When F-43m CdTe(110) on Pnma Sr2Si(100) is calculated with r2SCAN+rVV10, the work of separation is 1.12 J/m², the shortest distance across is 2.48 Å and the interface dipole is 1.94 eV.

We ran r2SCAN+rVV10 on Ia-3 Ho2O3(100) on P-421m AgYTe2(001) and found that its work of separation is 1.28 J/m², its shortest distance across is 2.04 Å and its interface dipole is -0.579 eV.

When the P6₃/mmc Ti₃Al(20-21)/P6₃mc CdSe(10-10) interface is calculated with r2SCAN+rVV10 (remark: this method failed a lab check: work of separation), the work of separation is 1.79 J/m².

When the Fm-3m CaF₂(111)/Pbam Ca₂SnO₄(010) interface is calculated with r2SCAN+rVV10, the work of separation is 0.990 J/m², the shortest distance across is 2.27 Å and the interface dipole is 0.978 eV.

We ran r2SCAN+rVV10 on the P-42₁m BaS₃(001)/Pnna GeAsSe(001) interface and found that its work of separation is 0.20 J/m², its shortest distance across is 3.19 Å and its interface dipole is 0.07 eV.

When the P-3m1 Ta₂C(01-11)/P4₂/mnm MnO₂(100) interface is calculated with r2SCAN+rVV10 (remark: this method failed a lab check: work of separation), the work of separation is 4.44 J/m².

We ran r2SCAN+rVV10 on Fm-3m LiH(100) on I-42m Cu2CdSnTe4(001) and found that its work of separation is 0.512 J/m², its shortest distance across is 1.62 Å and its interface dipole is -1.11 eV.

We ran r2SCAN+rVV10 on the R-3c Zr₃O(0001)/Pnma ScAlO₃(110) interface (remark: this method failed a lab check: work of separation) and found that its work of separation is 2.37 J/m².

When the P6₃mc GaN(10-10)/P2₁3 RuSi(100) interface is calculated with r2SCAN+rVV10, the work of separation is 2.09 J/m², the shortest distance across is 1.88 Å and the interface dipole is -0.07 eV.

We ran r2SCAN+rVV10 on Rh(001) on Li2SiO3(100) (lithium metasilicate structure) (remark: this method failed a lab check: a work of adhesion's change between two substrates) and found that its work of separation is 0.810 J/m², its work of adhesion (at most twice the metal's surface energy) is 0.806 J/m² and its contact angle is 138 degrees.

We ran r2SCAN+rVV10 on Ir(111) on a Sc₂Si₂O₇(110) (thortveitite structure) substrate (remark: this method failed a lab check: a work of adhesion's change between two substrates) and found that its work of separation is 0.950 J/m², its work of adhesion (at most twice the metal's surface energy) is 0.947 J/m² and its contact angle is 132 degrees.

We ran r2SCAN+rVV10 on the Pnma CaMnO₃(100)/Fm-3m HfO₂(110) interface and found that its work of separation is 1.79 J/m², its shortest distance across is 2.10 Å and its interface dipole is 0.66 eV.

When the P4/nmm LaCuOS(102)/I-4 ZnAl₂Te₄(100) interface is calculated with r2SCAN+rVV10, the work of separation is 0.28 J/m², the shortest distance across is 2.79 Å and the interface dipole is -0.18 eV.

We ran r2SCAN+rVV10 on Pt(111) on a HfO₂(001) (tetragonal zirconia structure) substrate (remark: this method failed a lab check: a work of adhesion's change between two substrates) and found that its work of separation is 1.38 J/m², its work of adhesion (at most twice the metal's surface energy) is 1.38 J/m² and its contact angle is 110 degrees.

We ran r2SCAN+rVV10 on the R-3m RbYS₂(0001)/R-3m NaHoS₂(0001) interface and found that its work of separation is 1.20 J/m², its shortest distance across is 3.04 Å and its interface dipole is -1.85 eV.

When the Pmc2₁ AlInN₂(010) [wurtzite (10-10)]/R-3m SrZrN₂(10-14) interface is calculated with r2SCAN+rVV10, the work of separation is 1.29 J/m², the shortest distance across is 2.28 Å and the interface dipole is 1.91 eV.